Computed values

Q: What does GGA-PBE give for orthorhombic WMo2Re5 in No. 65?
A: The total spin moment is 0.00 μB/formula unit.

Q: What does r2SCAN+rVV10 give for rhombohedral Cs2NaLuCl6 in No. 166?
A: The magnetic moment is 0.00 μB per formula unit.